Calculated properties

PbS2Se2W (C2/m, No. 12) by rVV10 => volume of the conventional unit cell 300.8 Å³, number of atoms in the cell 12, volume per atom 25.07 Å³